Q: What does PET-OMat-S (machine-learned potential) give for Ir2Ni6TiSi3 [Pm]?
A: The volume of the conventional unit cell is 145.0 Å³ and the number of formula units Z is 1.

Q: What does DFT-PBEsol give for Ru4PdGa5 [P4/mmm]?
A: The volume of the conventional unit cell is 135.3 Å³ and the number of atoms in the cell is 10.